Computed values

Crystal & Space group & Method & Result \\
\hline
trigonal Cs$_2$SO$_3$ & P$\bar{3}$m1 & DFT-r2SCAN & unit cell volume 283.0 Å³; number of formula units Z 2 \\
hexagonal MgNiP & P6$_3$/mmc & DFT-r2SCAN & unit cell volume 88.50 Å³; number of atoms in the cell 6 \\
trigonal Pd$_2$AgS$_3$ & P$\bar{3}$m1 & MACE-MPA-0 (machine-learned potential) & cell volume V (Z = 2) 229.1 Å³ \\
cubic SrSn$_3$Te$_4$ & Pm$\bar{3}$m & r2SCAN+rVV10 & volume of the conventional unit cell 266.0 Å³; number of formula units Z 1; volume per atom 33.25 Å³ \\